DFT results

TiRhZn6 intermetallic (P-6m2); r2SCAN meta-GGA; energy above hull: 86 meV/atom; cohesive energy: 2.60 eV/atom; states at Fermi level: 0.38 per eV per atom; unenhanced Sommerfeld coefficient: 7.20 mJ/(mol K²); density: 8.08 g/cm³
Zr2MnPt (P4/mmm); r2SCAN meta-GGA; energy above hull: 116 meV/atom; cohesive energy: 5.63 eV/atom; states at Fermi level: 0.74 per eV per atom; unenhanced Sommerfeld coefficient: 7.00 mJ/(mol K²); density: 9.66 g/cm³; formation energy with spin-orbit coupling: -0.553 eV/atom